Simulation summary

Within r2SCAN meta-GGA, Fe2NiAu in P4/mmm is found to have a states at the Fermi level per eV per atom of its element (Fe 3d) of 0.47, a states at the Fermi level per eV per atom of its element (Ni 3d) of 0.29 and a states at the Fermi level per eV per atom of its element (Au 5d) of 0.073.
Co2TiMg in Fm-3m, No. 225 was studied in r2SCAN meta-GGA, where its states at the Fermi level per eV per atom of its element (Ti 3d) equals 0.46 and its states at the Fermi level per eV per atom of its element (Co 3d) equals 0.24.
Au2PtSc in I-4m2, No. 119 was studied in r2SCAN meta-GGA, where its states at the Fermi level per eV per atom of its element (Sc 3d) equals 0.46, its states at the Fermi level per eV per atom of its element (Pt 5d) equals 0.11 and its states at the Fermi level per eV per atom of its element (Au 5d) equals 0.046.
Within r2SCAN meta-GGA, RhNi4Y2Ge3 in P-4m2, No. 115 is found to have a states at the Fermi level per eV per atom of its element (Y 4d) of 0.60, a states at the Fermi level per eV per atom of its element (Ni 3d) of 0.85, a states at the Fermi level per eV per atom of its element (Rh 4d) of 1.28, a states at the Fermi level per eV per atom of its element (Ge 4s) of 0.052 and a states at the Fermi level per eV per atom of its element (Ge 4p) of 0.46.
Within r2SCAN meta-GGA, Al7Cu2Hf3 in R-3m, No. 166 is found to have a states at the Fermi level per eV per atom of its element (Hf 5d) of 0.87, a states at the Fermi level per eV per atom of its element (Cu 3d) of 0.093 and a states at the Fermi level per eV per atom of its element (Al 3p) of 0.11.